DFT results

## V7Fe6B8 [P6/m]
DFT (r2SCAN) results
energy above hull: 101 meV/atom
cohesive energy: 5.79 eV/atom
states at Fermi level: 0.42 per eV per atom
unenhanced Sommerfeld coefficient: 20.8 mJ/(mol K²)
density: 6.65 g/cm³

## Ba$_4$SnSb$_4$ [P4$_2$/nmc, #137]
r2SCAN+rVV10 results
isochoric heat capacity (50 K): 139.5 J/(mol K)
isochoric heat capacity (100 K): 194.4 J/(mol K)
isochoric heat capacity (200 K): 216.0 J/(mol K)
isochoric heat capacity (298 K): 220.5 J/(mol K)
isochoric heat capacity (600 K): 223.2 J/(mol K)
isochoric heat capacity (1000 K): 224.1 J/(mol K)

## Sc$_{11}$In$_9$Ga$_4$ [Cmmm, #65]
DFT (r2SCAN) results
energy above hull: 39 meV/atom
cohesive energy: 3.77 eV/atom
states at Fermi level: 0.40 per eV per atom
unenhanced Sommerfeld coefficient: 22.8 mJ/(mol K²)
density: 5.90 g/cm³

## Au4Al3Sn [Pmm2]
DFT (r2SCAN) results
energy above hull: 102 meV/atom
cohesive energy: 3.70 eV/atom
states at Fermi level: 0.27 per eV per atom
unenhanced Sommerfeld coefficient: 5.04 mJ/(mol K²)
density: 11.27 g/cm³
formation energy with spin-orbit coupling: -0.260 eV/atom

## La$_3$RhTe$_2$ [I4/mmm, #139]
r2SCAN+rVV10 results
energy above hull: 61 meV/atom
cohesive energy: 5.35 eV/atom
states at Fermi level: 0.68 per eV per atom
unenhanced Sommerfeld coefficient: 9.60 mJ/(mol K²)
density: 6.73 g/cm³
formation energy with spin-orbit coupling: -1.422 eV/atom

## amorphous Si75Sr25 oxynitride with 67% N
r2SCAN+rVV10 results
remark: a learned potential made the glass
vibrational entropy at 300 K: 1.76 k_B per atom
zero-point energy: 96.7 meV/atom

## Ba$_2$Au$_3$Ga [Pmm2, #25]
DFT (r2SCAN) results
energy above hull: 28 meV/atom
cohesive energy: 3.61 eV/atom
states at Fermi level: 0.55 per eV per atom
unenhanced Sommerfeld coefficient: 7.80 mJ/(mol K²)
density: 9.19 g/cm³
formation energy with spin-orbit coupling: -0.746 eV/atom

## YNi$_3$Sn$_2$ [P-62m, #189]
DFT (r2SCAN) results
energy above hull: 7 meV/atom
cohesive energy: 4.54 eV/atom
states at Fermi level: 0.61 per eV per atom
unenhanced Sommerfeld coefficient: 8.58 mJ/(mol K²)
density: 8.06 g/cm³
formation energy with spin-orbit coupling: -0.440 eV/atom

## Pd2SnGe [Pmc21]
DFT (r2SCAN) results
energy above hull: 31 meV/atom
cohesive energy: 4.26 eV/atom
states at Fermi level: 0.27 per eV per atom
unenhanced Sommerfeld coefficient: 2.56 mJ/(mol K²)
density: 9.37 g/cm³
formation energy with spin-orbit coupling: -0.425 eV/atom

## vanadium disulfide (VS$_2$) [I-4m2, #119], double counting: fixed, bands: r2scan, kelvin: 600
r2SCAN+DMFT at 600 K with a fixed double counting results
magnetic ions' share of the states at the poorer edge of the gap by DMFT, taken as 0 if there is no gap or a wide band sets it: 0.00 %
electronic heat capacity coefficient by DMFT: 9.3 mJ/(mol K²)

## Hf$_3$AlN [Cmcm, #63]
r2SCAN, harmonic, at constant volume results
harmonic heat capacity at 298 K by r2SCAN: 109.0 J/(mol K)
experiment: Hf3AlN (phase not stated): heat capacity = 124 J/(mol K) (ceramic, 298 K)

## Sc$_3$SbS [C2/c, #15]
DFT (r2SCAN) results
energy above hull: 117 meV/atom
cohesive energy: 4.79 eV/atom
states at Fermi level: 0.72 per eV per atom
unenhanced Sommerfeld coefficient: 8.50 mJ/(mol K²)
density: 4.39 g/cm³
formation energy with spin-orbit coupling: -1.271 eV/atom

## Zr5Sn3B [P63/mcm]
DFT (r2SCAN) results
isochoric heat capacity (50 K): 60.3 J/(mol K)
isochoric heat capacity (100 K): 137.7 J/(mol K)
isochoric heat capacity (200 K): 189.9 J/(mol K)
isochoric heat capacity (298 K): 206.1 J/(mol K)
isochoric heat capacity (600 K): 219.6 J/(mol K)
isochoric heat capacity (1000 K): 222.3 J/(mol K)

## a-Al$_{0.75}$Y$_{0.133}$Ni$_{0.117}$
DFT (r2SCAN) results
remark: a learned potential made the glass
vibrational entropy at 300 K: 3.37 k_B per atom
zero-point energy: 40.5 meV/atom

## Ta2Pt3Zn [P4/mmm]
DFT (r2SCAN) results
energy above hull: 1 meV/atom
cohesive energy: 6.43 eV/atom
states at Fermi level: 0.41 per eV per atom
unenhanced Sommerfeld coefficient: 5.82 mJ/(mol K²)
density: 18.11 g/cm³
formation energy with spin-orbit coupling: -0.680 eV/atom

## Na$_2$LiY$_3$Se$_6$ [C2/m, #12]
r2SCAN+rVV10 results
isochoric heat capacity (50 K): 100 J/(mol K)
isochoric heat capacity (100 K): 211 J/(mol K)
isochoric heat capacity (200 K): 272 J/(mol K)
isochoric heat capacity (298 K): 287 J/(mol K)
isochoric heat capacity (600 K): 296 J/(mol K)
isochoric heat capacity (1000 K): 298 J/(mol K)

## B$_2$PAs [I-42d, #122]
PET-OMAD-S (machine-learned potential) results
entropy at 298.15 K: 55.56 J/(mol K)

## BaCa$_2$Te$_3$ [P-3m1, #164]
r2SCAN+rVV10 results
isochoric heat capacity (50 K): 73.8 J/(mol K)
isochoric heat capacity (100 K): 120.0 J/(mol K)
isochoric heat capacity (200 K): 141.0 J/(mol K)
isochoric heat capacity (298 K): 145.8 J/(mol K)
isochoric heat capacity (600 K): 148.8 J/(mol K)
isochoric heat capacity (1000 K): 149.4 J/(mol K)

## NiSnSb$_2$S$_6$ [C2/m, #12]
PET-OMat, harmonic, on a structure that the potential relaxed and DFT didn't results
ratio of the lowest phonon gap's upper edge to its lower (1 if there is no gap) by a learned potential: 1
zero-point energy by a learned potential: 31.4 meV per atom
vibrational entropy at 298 K by a learned potential: 353 J/(mol K)

## V$_3$Hg [Pm-3n, #223]
PBEsol+DMFT results
electronic heat capacity coefficient γ: 37.052 mJ/(mol K²)

## (101)-oriented Sc$_4$TiIn$_5$ surface [P4/mmm, #123], 9.3 Å film
PBEsol+DMFT results
electronic heat capacity coefficient γ: 29.83 mJ/(mol K²)

## amorphous Sn52In38Si10 oxide
r2SCAN+rVV10 results
remark: a learned potential made the glass
vibrational entropy at 300 K: 2.41 k_B per atom
zero-point energy: 69.7 meV/atom

## Ho$_3$Pt [Pnma, #62]
DFT (r2SCAN) results
states at Fermi level: 0.90 per eV per atom
unenhanced Sommerfeld coefficient: 8.52 mJ/(mol K²)
density: 10.69 g/cm³
net moment without 4f moments: 0.45 μB per formula unit
formation energy with spin-orbit coupling: -0.799 eV/atom

## Zr$_4$GeAs$_7$ [Pm, #6]
DFT (r2SCAN) results
energy above hull: 7 meV/atom
cohesive energy: 4.83 eV/atom
states at Fermi level: 0.18 per eV per atom
unenhanced Sommerfeld coefficient: 5.2 mJ/(mol K²)
density: 6.96 g/cm³